DFT results

## Sm4N2Se3 [#12]
DFT-PBEsol results
ΔE(f → empty bands) in the Hubbard-I limit: 6.3 eV

## rock-salt americium(II) oxide
DFT-PBEsol results
ΔE(f → empty bands) in the Hubbard-I limit: 3.7 eV

## Ba2EuTaO6 [#148]
DFT-PBEsol results
ΔE(f → empty bands) in the Hubbard-I limit: 7.2 eV

## PrAuPb [#194]
DFT-PBEsol results
ΔE(f → empty bands) in the Hubbard-I limit: 4.1 eV

## KYbO2 [#122]
DFT-PBEsol results
ΔE(f → empty bands) in the Hubbard-I limit: 7.3 eV

## YbCu2Ge2 [I4/mmm]
DFT-PBEsol results
ΔE(f → empty bands) in the Hubbard-I limit: 6.6 eV

## UNBr [P4/nmm]
DFT-PBEsol results
ΔE(f → empty bands) in the Hubbard-I limit: 4.4 eV

## YbAuHg [#189]
DFT-PBEsol results
ΔE(f → empty bands) in the Hubbard-I limit: 0.3 eV

## Eu3PI3 [#9]
DFT-PBEsol results
ΔE(f → empty bands) in the Hubbard-I limit: 2.0 eV